Simulation summary

Compound; Symmetry; Case; Method; Relative coherence contribution to the lattice thermal conductivity at 300 K (BTE, HSE06, mass of one element modified) [%]; 4ph share of the total scattering rate of heat-carrying phonons at 300 K (HSE06 phonon BTE, mass substitution on one element) [%]; 50% heat accumulation mean free path Λ50 at 300 K from the Boltzmann transport equation (HSE06, mass substitution on one element) [nm]; HSE06 phonon BTE thermal conductivity in the a direction at 300 K with a modified mass for one atomic species [W/mK]; BTE-calculated LTC along the b axis at 300 K using the HSE06 hybrid functional with one element assigned a different mass [W/mK]; Lattice thermal conductivity along the c axis at 300 K (BTE, HSE06) with the atomic mass of one element altered [W/mK]
ordered BeSe₀.₂₅S₀.₇₅; P4̄3m, No. 215; temperature: 300, mass of: Se, mass: 32.1; Boltzmann equation in the hybrid HSE06, with Se's mass set to 32.1; 1.06; 5.0; 200.4; 128.34; 128.34; 128.34
chalcopyrite MgSiAs₂; -; temperature: 300, mass of: As, mass: 31.0; Boltzmann equation in the hybrid HSE06, with As's mass set to 31; 0.99; 8.5; 185.9; 21.40; 21.40; 21.25